First-principles data

At the GGA-PBEsol level, Sc4HfTiIr6 (C2/m) (+1% biaxial strain in the (100) plane, other dimensions held) shows a lowest ω_opt(Γ) (< 0 if imaginary) of 59.38 1/cm. At the rVV10 level, Bi3SbSe2Te4 (R3m) (+1.5% uniaxial strain along [1-100], other dimensions held) shows a lowest ω_opt(Γ) (< 0 if imaginary) of 16.36 1/cm. According to GGA-PBEsol, LaBN2 (R-3m) (-0.75% biaxial strain in the (10-10) plane) has a lowest ω_opt(Γ) (< 0 if imaginary) of 209.2 1/cm, a lattice thermal conductivity (κxx + κyy + κzz)/3 at 300 K of 16.78 W/(m K), a 300 K lattice thermal conductivity (LTC) transverse to the c axis of 16.54 W/(m K), a c-axis phonon thermal conductivity κph at T = 300 K of 17.26 W/(m K) and a Tr(κL)/3 at 300 K with zero isotopic mass variance of 16.83 W/(m K). According to r²SCAN+D3(BJ)-ATM, RhAgRb2H6 (P-3m1) (-4.5% biaxial strain in the (0001) plane) has a lowest ω_opt(Γ) (< 0 if imaginary) of 40.93 1/cm, a mean electronic dielectric constant ε∞ of 3.656, an orientationally averaged refractive index in the long-wavelength limit of 1.912 and an optical birefringence (extraordinary minus ordinary) of 0.392. According to SOGGA, GaMg7 (Fm-3m) has a lowest ω_opt(Γ) (< 0 if imaginary) of 89.07 1/cm. According to DFT-LDA, Sn3Si (Pmma) has a lowest ω_opt(Γ) (< 0 if imaginary) of 40.71 1/cm. At the GGA-PBEsol level, Al3Ga2InSb6 (P3m1) shows a lowest ω_opt(Γ) (< 0 if imaginary) of 27.04 1/cm. At the r2SCAN meta-GGA level, In2RaH6 (R3m) shows a lowest ω_opt(Γ) (< 0 if imaginary) of -366.8 1/cm, a mean electronic dielectric constant ε∞ of 3.661, an orientationally averaged refractive index in the long-wavelength limit of 1.913 and an optical birefringence (extraordinary minus ordinary) of -0.067.